Computed values

We ran r2SCAN meta-GGA on orthorhombic PrYO3 in #62 (remark: 4f moments left out) and found that its magnetic moment is 0.00 μB per formula unit.

When tetragonal CsFe2F7 in #123 is calculated with DFT (PBE), the magnetic moment is 0.00 μB per formula unit.

We ran r2SCAN meta-GGA on Pd5TlS in P4/mmm and found that its magnetic moment is 0.00 μB per formula unit.

When tetragonal MnFeCo6 in #123 is calculated with DFT (PBE), the magnetic moment is 5.54 μB per formula unit.

We ran r2SCAN meta-GGA on LiTl2GaF6 in Fm-3m and found that its magnetic moment is 0.00 μB per formula unit.

We ran DFT (PBEsol) on K2Na5O2Br3 in I4/mmm and found that its magnetic moment is 0.00 μB per formula unit.

We ran r2SCAN meta-GGA on monoclinic Ba3SrRu2O9 in #15 and found that its magnetic moment is 0.00 μB per formula unit.

When cubic Cs2AgWBr6 in #225 is calculated with r²SCAN+rVV10, the magnetic moment is 0.00 μB per formula unit.